Simulation summary

trigonal BaMg2As2(0001)/tetragonal TeO2(110); r²SCAN+rVV10; separation work 0.925 J/m2; closest atomic contact across the interface 1.92 Å; interface dipole -0.124 eV